Calculated properties

- CoRu₆V₅ (Cmmm): DFT-r2SCAN μ_0M 0.023 T, spin polarization of the density of states at the Fermi level -63 %